First-principles data

crystal & space group & method & result \\
\hline
Ta$_2$Ir$_5$Si & Pmm2, No. 25 & DFT-r2SCAN & volume of the conventional unit cell 1226 Å³; number of formula units Z 10; volume per atom 15.33 Å³ \\
ZrGaAl$_2$ & Fmmm, No. 69 & HISS & volume of the conventional unit cell (16 atoms) 277.8 Å³; volume per atom 17.36 Å³ \\
Cu$_3$Sn & P6$_3$/mmc, No. 194 & MACE-MPA-0 (machine-learned potential) & volume of the conventional unit cell (8 atoms) 116.0 Å³ \\
VSbO5 & P212121 & r²SCAN+U & volume of the conventional unit cell (28 atoms) 426.7 Å³; volume per atom 15.24 Å³ \\
Mn$_2$OsO$_6$ & C2, No. 5 & DFT-r2SCAN & volume of the conventional unit cell 181.4 Å³; number of atoms in the cell 18 \\
Ag4CuAu3P4 & I-42m & DFT-PBEsol & volume of the conventional unit cell (24 atoms) 404.2 Å³ \\
MoAl$_4$ & I4/m, No. 87 & DFT-HSE06 & volume of the conventional unit cell 150.9 Å³; number of atoms in the cell 10 \\
Sr4Te2Br3Cl & Cm & HSE06+D3(BJ) & volume of the conventional unit cell 658.9 Å³; number of formula units Z 2; volume per atom 32.95 Å³ \\
KB$_3$O$_5$ & P2$_1$/c, No. 14 & DFT-PBEsol & volume of the conventional unit cell (108 atoms) 1312 Å³ \\
InAl$_5$P$_2$Sb$_4$ & Cm, No. 8 & r²SCAN-L & volume of the conventional unit cell 646.8 Å³; number of formula units Z 2 \\
Hf$_6$PtAl$_2$ & P$\bar{6}$2m, No. 189 & HSEsol & volume of the conventional unit cell 178.5 Å³; number of formula units Z 1 \\
SrHfP2O8 & P-3m1 & LAK & volume of the conventional unit cell (12 atoms) 167.3 Å³ \\
Sn$_2$Si$_2$Ge & Cm, No. 8 & DFT-r2SCAN & volume of the conventional unit cell 520.0 Å³; number of formula units Z 4; volume per atom 26.00 Å³ \\
CrNbSe$_4$ & Cmmm, No. 65 & DFT-PBEsol & volume of the conventional unit cell 256.5 Å³; number of formula units Z 2 \\
PtTe & R$\bar{3}$m, No. 166 & PBE+D3(BJ) & volume of the conventional unit cell (hexagonal axes, Z = 6) 267.8 Å³ \\
Be & P63/mmc & MACE-MPA-0 (machine-learned potential) & volume of the conventional unit cell 15.52 Å³; number of atoms in the cell 2; volume per atom 7.759 Å³ \\
Mg6Te5Se & C2/m & vdW-DF2 & volume of the conventional unit cell 659.1 Å³; number of formula units Z 2 \\
Ti$_4$N$_2$PAs & P$\bar{6}$m2, No. 187 & DFT-PBEsol & volume of the conventional unit cell 97.33 Å³; number of atoms in the cell 8 \\
Ta$_6$As$_5$P & P$\bar{6}$2m, No. 189 & DFT-HSE06 & volume of the conventional unit cell 203.1 Å³; number of atoms in the cell 12 \\
Ca$_7$MgSeSTe$_6$ & Pm, No. 6 & DFT-r2SCAN & volume of the conventional unit cell 584.8 Å³; number of atoms in the cell 16 \\
Cs$_3$RbMg$_4$Bi$_4$ & I4mm, No. 107 & DFT-HSE06 & volume of the conventional unit cell 918.2 Å³; number of formula units Z 2; volume per atom 38.26 Å³ \\
MgNi$_2$Ga & Fm$\bar{3}$m, No. 225 & WC & volume of the conventional unit cell (Z = 4) 201.1 Å³ \\
Gd$_2$RuO$_6$ & C2/c, No. 15 & DFT-r2SCAN & volume of the conventional unit cell (72 atoms) 946.1 Å³; volume per atom 13.14 Å³ \\
Nb2C & P-3m1 & optB86b-vdW & volume of the conventional unit cell (3 atoms) 42.41 Å³; volume per atom 14.14 Å³ \\
Sr2BiScO6 & P21/c & DFT-r2SCAN & volume of the conventional unit cell 276.4 Å³; number of formula units Z 2 \\
Zr2CuSi4 & Cmcm & r²SCAN+D3(BJ)-ATM & volume of the conventional unit cell (28 atoms) 442.7 Å³ \\
Hg$_4$SeTe$_3$ & P$\bar{4}$m2, No. 115 & DFT-PBE & volume of the conventional unit cell 286.2 Å³; number of formula units Z 1 \\
ZnSiO$_3$ & Cm, No. 8 & MACE-MPA-0 (machine-learned potential) & volume of the conventional unit cell 209.2 Å³; number of atoms in the cell 20 \\
D022 VAl$_3$ & I4/mmm, No. 139 & DFT-PBEsol & volume of the conventional unit cell 115.2 Å³; number of atoms in the cell 8 \\
RuCo2PtAl4 & Cmmm & SevenNet-0 (machine-learned potential) & volume of the conventional unit cell 205.2 Å³; number of atoms in the cell 16; volume per atom 12.83 Å³ \\
Rh4GaAl3 & P4/mmm & PET-MAD-S 1.6 (machine-learned potential) & volume of the conventional unit cell 106.3 Å³; number of formula units Z 1 \\
SmScSi & I4/mmm, No. 139 & DFT-r2SCAN & volume of the conventional unit cell 300.3 Å³; number of formula units Z 4 \\